Computed values

compound	space group	functional	result
trigonal YInTeO6	#149	r2SCAN	⟨q_Bader⟩(Y) 2.35 e; ⟨q_Bader⟩(In) 1.99 e; ⟨q_Bader⟩(Te) 3.44 e; ⟨q_Bader⟩(O) -1.30 e
GdThAu2	Pmn21	r2SCAN	⟨q_Bader⟩(Gd) 1.56 e; ⟨q_Bader⟩(Th) 1.69 e; ⟨q_Bader⟩(Au) -1.63 e
Y6Au2Zn	Immm	r2SCAN	⟨q_Bader⟩(Y) 1.14 e; ⟨q_Bader⟩(Au) -2.28 e; ⟨q_Bader⟩(Zn) -2.28 e
FeNi12Sb3	P4/mmm	r2SCAN	⟨q_Bader⟩(Fe) 0.54 e; ⟨q_Bader⟩(Ni) -0.12 e; ⟨q_Bader⟩(Sb) 0.31 e